First-principles data

[HSE06+SOC] GeS (space group P4/nmm): a-axis electrical conductivity per relaxation time σ/τ of the undoped material at 600 K = 0.00033 ×10¹⁸ per Ω m s, a-axis electrical conductivity per relaxation time σ/τ of the undoped material at 900 K = 0.027 ×10¹⁸ per Ω m s, intrinsic electrical conductivity in the c direction divided by the relaxation time at 600 K = 6.7e-05 ×10¹⁸ per Ω m s, intrinsic electrical conductivity in the c direction divided by the relaxation time at 900 K = 0.0084 ×10¹⁸ per Ω m s
[r²SCAN+SOC] PdAs2 (space group Pa-3) (remark: The undoped crystal's own electrons and holes change the coefficient by 10 μV/K or more up to 10²¹ per cm³ at 300 K, up to 10²¹ at 600 K and up to 10²¹ at 900 K, and the second set's often at heavier doping and lower temperature too. Those values hang on the overlap, and on giving electrons and holes the same relaxation time. r2SCAN can close a real gap. HSE06 gives these bands no gap): σ/τ (undoped, 300 K) = 78 ×10¹⁸ per Ω m s, σ/τ (undoped, 600 K) = 86 ×10¹⁸ per Ω m s, σ/τ (undoped, 900 K) = 99 ×10¹⁸ per Ω m s
[r²SCAN+SOC] ErAgGe (space group P-62m) (remark: The undoped crystal's own electrons and holes change the coefficient by 10 μV/K or more up to 10²⁰ per cm³ at 300 K, up to 10²¹ at 600 K and up to 10²¹ at 900 K, and the second set's often at heavier doping and lower temperature too. Those values, of which some even have their sign reversed, hang on the overlap, and on giving electrons and holes the same relaxation time. r2SCAN can close a real gap. In the DFT code and without spin-orbit coupling, HSE06 gives these bands no gap): σ/τ (undoped, 300 K) = 37 ×10¹⁸ per Ω m s, σ/τ (undoped, 600 K) = 40 ×10¹⁸ per Ω m s, σ/τ (undoped, 900 K) = 45 ×10¹⁸ per Ω m s
[HSE06+SOC] In2GaAlTe4 (space group C2): intrinsic conductivity per unit relaxation time (σ/τ) along the best-conducting principal axis at T = 600 K = 0.034 ×10¹⁸ per Ω m s, intrinsic conductivity per unit relaxation time (σ/τ) along the best-conducting principal axis at T = 900 K = 0.64 ×10¹⁸ per Ω m s, undoped conductivity-to-relaxation-time ratio in the second most conductive principal direction at 600 K = 0.0084 ×10¹⁸ per Ω m s, undoped conductivity-to-relaxation-time ratio in the second most conductive principal direction at 900 K = 0.15 ×10¹⁸ per Ω m s, smallest eigenvalue of the σ/τ tensor at zero doping and 600 K = 0.0072 ×10¹⁸ per Ω m s, smallest eigenvalue of the σ/τ tensor at zero doping and 900 K = 0.13 ×10¹⁸ per Ω m s
[HSE06+SOC] Cd2SeS (space group P3m1): a-axis electrical conductivity per relaxation time σ/τ of the undoped material at 900 K = 0.00018 ×10¹⁸ per Ω m s, intrinsic electrical conductivity in the c direction divided by the relaxation time at 900 K = 0.00017 ×10¹⁸ per Ω m s
[r²SCAN+SOC] Li4RhH5 (space group I4/mmm) (remark: The undoped crystal's own electrons and holes change the coefficient by 10 μV/K or more up to 10²¹ per cm³ at 300 K, up to 10²¹ at 600 K and up to 10²¹ at 900 K, and the second set's often at heavier doping and lower temperature too. Those values, of which some even have their sign reversed, hang on the overlap, and on giving electrons and holes the same relaxation time. r2SCAN can close a real gap): a-axis electrical conductivity per relaxation time σ/τ of the undoped material at 300 K = 320 ×10¹⁸ per Ω m s, a-axis electrical conductivity per relaxation time σ/τ of the undoped material at 600 K = 320 ×10¹⁸ per Ω m s, a-axis electrical conductivity per relaxation time σ/τ of the undoped material at 900 K = 310 ×10¹⁸ per Ω m s, intrinsic electrical conductivity in the c direction divided by the relaxation time at 300 K = 480 ×10¹⁸ per Ω m s, intrinsic electrical conductivity in the c direction divided by the relaxation time at 600 K = 480 ×10¹⁸ per Ω m s, intrinsic electrical conductivity in the c direction divided by the relaxation time at 900 K = 480 ×10¹⁸ per Ω m s
[r²SCAN+SOC] Ti3AlC2 (space group P63/mmc) (remark: The undoped crystal's own electrons and holes change the coefficient by 10 μV/K or more up to 10²¹ per cm³ at 300 K, up to 10²¹ at 600 K and up to 10²¹ at 900 K, and the second set's often at heavier doping and lower temperature too. Those values hang on the overlap, and on giving electrons and holes the same relaxation time. r2SCAN can close a real gap. HSE06 gives these bands no gap): a-axis electrical conductivity per relaxation time σ/τ of the undoped material at 300 K = 300 ×10¹⁸ per Ω m s, a-axis electrical conductivity per relaxation time σ/τ of the undoped material at 600 K = 310 ×10¹⁸ per Ω m s, a-axis electrical conductivity per relaxation time σ/τ of the undoped material at 900 K = 310 ×10¹⁸ per Ω m s
[r²SCAN+SOC] Sr6Cu(CN2)2N3 (space group P21/c) (remark: The undoped crystal's own electrons and holes change the coefficient by 10 μV/K or more up to 10¹⁸ per cm³ at 900 K, and the second set's often at heavier doping and lower temperature too. Those values hang on the gap, and on giving electrons and holes the same relaxation time. r2SCAN usually makes a gap too narrow. HSE06 gives these bands a gap of 2.31 eV; The holes are so heavy that they may hop rather than move in bands, which the calculation assumes): intrinsic conductivity per unit relaxation time (σ/τ) along the best-conducting principal axis at T = 900 K = 0.0026 ×10¹⁸ per Ω m s, undoped conductivity-to-relaxation-time ratio in the second most conductive principal direction at 900 K = 0.0014 ×10¹⁸ per Ω m s, smallest eigenvalue of the σ/τ tensor at zero doping and 900 K = 0.00029 ×10¹⁸ per Ω m s
[HSE06+SOC] In2SiTe6 (space group C2/c): σ/τ (undoped, 600 K) = 9.8e-05 ×10¹⁸ per Ω m s, σ/τ (undoped, 900 K) = 0.0078 ×10¹⁸ per Ω m s
[r²SCAN+SOC] Ba2Cu2HfS5 (space group C2/m) (remark: The undoped crystal's own electrons and holes change the coefficient by 10 μV/K or more up to 10¹⁹ per cm³ at 600 K and up to 10²⁰ at 900 K, and the second set's often at heavier doping and lower temperature too. Those values, of which some even have their sign reversed, hang on the gap, and on giving electrons and holes the same relaxation time. r2SCAN usually makes a gap too narrow. HSE06 gives these bands a gap of 1.07 eV): smallest eigenvalue of the σ/τ tensor at zero doping and 300 K = 0.00018 ×10¹⁸ per Ω m s, smallest eigenvalue of the σ/τ tensor at zero doping and 600 K = 0.026 ×10¹⁸ per Ω m s, smallest eigenvalue of the σ/τ tensor at zero doping and 900 K = 0.16 ×10¹⁸ per Ω m s
[HSE06+SOC] InAlSb2 (space group I-42d): a-axis electrical conductivity per relaxation time σ/τ of the undoped material at 600 K = 4.9e-05 ×10¹⁸ per Ω m s, a-axis electrical conductivity per relaxation time σ/τ of the undoped material at 900 K = 0.0048 ×10¹⁸ per Ω m s, intrinsic electrical conductivity in the c direction divided by the relaxation time at 600 K = 4.6e-05 ×10¹⁸ per Ω m s, intrinsic electrical conductivity in the c direction divided by the relaxation time at 900 K = 0.0044 ×10¹⁸ per Ω m s
[r²SCAN+SOC] Sr2CaTe3 (space group P-3m1): σ/τ (undoped, 900 K) = 0.00014 ×10¹⁸ per Ω m s
[r²SCAN+SOC] Hf2TiPd4As4 (space group Pm) (remark: The undoped crystal's own electrons and holes change the coefficient by 10 μV/K or more up to 10²⁰ per cm³ at 300 K, up to 10²¹ at 600 K and up to 10²¹ at 900 K, and the second set's often at heavier doping and lower temperature too. Those values hang on the overlap, and on giving electrons and holes the same relaxation time. r2SCAN can close a real gap. HSE06 gives these bands no gap): smallest eigenvalue of the σ/τ tensor at zero doping and 300 K = 4.9 ×10¹⁸ per Ω m s, smallest eigenvalue of the σ/τ tensor at zero doping and 600 K = 6.9 ×10¹⁸ per Ω m s, smallest eigenvalue of the σ/τ tensor at zero doping and 900 K = 9.3 ×10¹⁸ per Ω m s
[HSE06+SOC] ScSeS (space group C2/m): intrinsic conductivity per unit relaxation time (σ/τ) along the best-conducting principal axis at T = 600 K = 0.0019 ×10¹⁸ per Ω m s, intrinsic conductivity per unit relaxation time (σ/τ) along the best-conducting principal axis at T = 900 K = 0.078 ×10¹⁸ per Ω m s, undoped conductivity-to-relaxation-time ratio in the second most conductive principal direction at 600 K = 0.0012 ×10¹⁸ per Ω m s, undoped conductivity-to-relaxation-time ratio in the second most conductive principal direction at 900 K = 0.040 ×10¹⁸ per Ω m s, smallest eigenvalue of the σ/τ tensor at zero doping and 600 K = 0.00056 ×10¹⁸ per Ω m s, smallest eigenvalue of the σ/τ tensor at zero doping and 900 K = 0.021 ×10¹⁸ per Ω m s
[r²SCAN+SOC] HgIn4P4S (space group R3m) (remark: The undoped crystal's own electrons and holes change the coefficient by 10 μV/K or more up to 10¹⁸ per cm³ at 900 K, and the second set's often at heavier doping and lower temperature too. Those values hang on the gap, and on giving electrons and holes the same relaxation time. r2SCAN usually makes a gap too narrow. HSE06 gives these bands a gap of 1.16 eV): σ/τ (undoped, 600 K) = 0.0020 ×10¹⁸ per Ω m s, σ/τ (undoped, 900 K) = 0.044 ×10¹⁸ per Ω m s
[r²SCAN+SOC] Cu2C3S3 (space group P-1) (remark: The undoped crystal's own electrons and holes change the coefficient by 10 μV/K or more up to 10²¹ per cm³ at 300 K, up to 10²¹ at 600 K and up to 10²¹ at 900 K, and the second set's often at heavier doping and lower temperature too. Those values, of which some even have their sign reversed, hang on the overlap, and on giving electrons and holes the same relaxation time. r2SCAN can close a real gap. HSE06 gives these bands no gap): intrinsic conductivity per unit relaxation time (σ/τ) along the best-conducting principal axis at T = 300 K = 110 ×10¹⁸ per Ω m s, intrinsic conductivity per unit relaxation time (σ/τ) along the best-conducting principal axis at T = 600 K = 110 ×10¹⁸ per Ω m s, intrinsic conductivity per unit relaxation time (σ/τ) along the best-conducting principal axis at T = 900 K = 120 ×10¹⁸ per Ω m s, undoped conductivity-to-relaxation-time ratio in the second most conductive principal direction at 300 K = 49 ×10¹⁸ per Ω m s, undoped conductivity-to-relaxation-time ratio in the second most conductive principal direction at 600 K = 52 ×10¹⁸ per Ω m s, undoped conductivity-to-relaxation-time ratio in the second most conductive principal direction at 900 K = 59 ×10¹⁸ per Ω m s